DFT results

- rhombohedral Ca<sub>3</sub>LiO<sub>6</sub>Ru (R-3c): r2SCAN bulk modulus 114 GPa
- TiPdCu (I4mm): r2SCAN absorption of a small sphere in water (400 to 700 nm) 9.6 μm²/μm³, absorption of a small sphere in water (700 to 1350 nm) 4.4 μm²/μm³
- amorphous P0.9Ca0.1O2.35 on GaN: dielectric-dependent PBE0 (remark: a learned potential made the glass) computed insulator gap 8.953 eV
- monoclinic As<sub>2</sub>CsIrSe<sub>6</sub> (C2/m): HSE06 computed least direct gap 1.21 eV
- TiAuZn (P63/mmc): r2SCAN interband ε2 (0.5 eV) 82, interband ε2 (0.75 eV) 39, interband ε2 (1 eV) 38, interband ε2 (1.25 eV) 39, interband ε2 (1.5 eV) 30, interband ε2 (2 eV) 21
- orthorhombic AlCa<sub>2</sub>Si (Amm2), (010)-oriented surface, thickness t = 19.9 Å: HISS (remark: doubtful: it includes the strain energy of another functional's geometry) surface energy 0.93 J/m²
- monoclinic Nb<sub>3</sub>Ta<sub>8</sub> (C2/m), (001) biaxial strain, ε = -2%: r2SCAN density of states within about 0.4 eV of the Fermi level 1.275 states/eV per atom, energy relative to the unstrained cell 12.53 meV/atom, mean in-plane stress, positive in tension -5.514 GPa
- hexagonal AuBa<sub>4</sub>RhZn<sub>2</sub> (P-6m2): r2SCAN+rVV10 elastic constant (C11) 42.1 GPa, elastic constant (C12) 26.4 GPa, elastic constant (C13) 8.6 GPa, elastic constant (C33) 24.1 GPa, elastic constant (C44) 2.3 GPa
- chalcopyrite ZnGeP2 (I-42d): PBEsol computed smallest direct gap 1.245 eV [experimental value: smallest direct gap = 2.37 eV (chalcopyrite, 298 K)]
- tetragonal GaPd<sub>2</sub>Pt (P4/mbm): r2SCAN shear modulus 58.5 GPa, Young's modulus 159 GPa, Poisson ratio 0.36, density 13.4 g/cm³, hydrostatic bulk modulus 191 GPa, universal anisotropy index 0.49
- Au3Ag2In2 (P-1), (001) surface, 19.8 Å film: PET-MAD-S 1.6 (machine-learned potential) surface energy 0.81 J/m²
- orthorhombic InPt<sub>2</sub>Y<sub>2</sub> (Immm): r2SCAN formation energy -1.15 eV per atom
- tetragonal HfO<sub>2</sub>, at 5 GPa: PBEsol lowest optical phonon at the zone centre (negative if imaginary) 110.0 cm⁻¹, mean lattice thermal conductivity at 300 K 6.467 W/(m K), lattice thermal conductivity across the c axis at 300 K 7.052 W/(m K), lattice thermal conductivity along the c axis at 300 K 5.297 W/(m K), mean lattice thermal conductivity at 300 K with a single isotope of each element 6.474 W/(m K) [experimental value: HfO2 (phase not stated) at ambient pressure: thermal conductivity = 1.14 W/(m K) (298 to 698 K), thermal conductivity = 1.67 W/(m K) (311 K)]
- tetragonal C<sub>2</sub>Fe<sub>2</sub>Th (I4/mmm): r2SCAN nearest neighbours (Fe–C) 1.96 Å, nearest neighbours (Th–C) 2.89 Å
- cubic Br<sub>6</sub>K<sub>2</sub>Pt: r2SCAN+rVV10 bulk over shear modulus 2.05, longitudinal sound speed 2.65 km/s, transverse sound speed 1.44 km/s, mean sound speed 1.61 km/s, Debye temperature 155 K, minimum lattice thermal conductivity 0.32 W/(m K)
- orthorhombic Ge<sub>2</sub>Mg<sub>5</sub>Sr (Immm): r2SCAN absorption of a small sphere in water (400 to 700 nm) 11 μm²/μm³, absorption of a small sphere in water (700 to 1350 nm) 4.2 μm²/μm³
- orthorhombic CdHgTe<sub>2</sub> (Pnma): r2SCAN+rVV10 computed band gap 0.80 eV
- Cu3Au-type Pt<sub>3</sub>Ti, -2% strain applied along the [111] axis: EAM (force field) lowest optical phonon at the zone centre (negative if imaginary) 90.57 cm⁻¹
- Fe5As4 (I4/m): r2SCAN density 7.29 g/cm³, energy above competing phases 6 meV/atom, cohesive energy 3.96 eV/atom, states at Fermi level 0.38 per eV per atom
- tetragonal AlO<sub>6</sub>TaTi (P4<sub>2</sub>nm): r2SCAN (remark: has imaginary modes) electronic permittivity 5.21, refractive index 2.28, birefringence 0.154, reflectance below the gap 0.153, electronic polarisability 12.9 Å³ per formula unit, highest polar longitudinal frequency 839 cm-1
- Ho4NiGa12 (Im-3m), (111) surface, ending in 3 Ga over Ho4Ga6 and, on the other side, ending in Ni over 3 Ga: r2SCAN mean surface energy 1.18 J/m², mean tensile surface stress averaged over directions 2.1 N/m
- orthorhombic GaN<sub>5</sub>Sc<sub>3</sub>Y (Imm2): rMS-RPBEl (remark: doubtful: the cell isn't fully relaxed) computed band gap 0.77 eV
- TlPaO3 (Pm-3m): HSE06 computed band gap 4.13 eV
- tetragonal Ag<sub>2</sub>GaInS<sub>4</sub> (I-4): r2SCAN isochoric specific heat at 298 K 0.347 J/(g K)
- Tl3AtBr2 (Immm): r2SCAN+rVV10 shifted to the HSE06 gap refractive index at long wavelengths 2.36, electronic permittivity 5.58, refractive index at 589 nm 2.57, birefringence at long wavelengths 0.025, birefringence at 589 nm 0.064, onset of direct absorption at 1 per μm 2.39 eV
- a-Ge<sub>0.32</sub>Te<sub>0.4</sub>Se<sub>0.28</sub>: r2SCAN+rVV10 (remark: a learned potential made the glass; this method failed its lab check; its conductivities tend to be low) Allen-Feldman thermal conductivity at 300 K 0.132 W/(m K), thermal diffusivity at 300 K 0.108 mm²/s
- Pm-3n Nb3Sn(110) on Ima2 Ca2Ga2O5(010): r2SCAN+rVV10 shortest distance across 1.86 Å, interface dipole -0.63 eV
- a-SiNH (atomic ratio Si:N:H = 30:30:40, mass density 2.188 g cm⁻³): r2SCAN+rVV10 (remark: a learned potential made the glass; this method failed its lab check; its conductivities tend to be low) Allen-Feldman thermal conductivity at 300 K 0.733 W/(m K), thermal diffusivity at 300 K 0.386 mm²/s
- rhombohedral AlCoO<sub>2</sub> (R-3m): r2SCAN (remark: the magnetic order is undecided) largest atomic moment 1.94 μB, magnetisation 0.59 T, size of the spin polarisation at Fermi level 100 %
- monoclinic Cl<sub>6</sub>CsK (P2/m): r2SCAN+rVV10 field gradient Vzz (Cs) 4.20 ×10²¹ V/m², field gradient's asymmetry (Cs) 0.12, quadrupole coupling size (Cs) 0.348 MHz, highest NQR line (Cs) 0.075 MHz, field gradient Vzz (K) 1.12 ×10²¹ V/m², field gradient's asymmetry (K) 0.20
- cubic F<sub>2</sub>H<sub>8</sub>NP (F-43m): RPA@r2SCAN (remark: doubtful: the cell and its end members may not have kept one structure) energy of mixing from H4NF and H4PF in the P-43m structure 32.78 meV/atom
- rhombohedral Se<sub>8</sub>Sn<sub>4</sub>Sr (R-3m): r2SCAN+rVV10 width of hyperbolic range 0.37 eV, mean interband ε2 from 800 to 2500 nm 1.4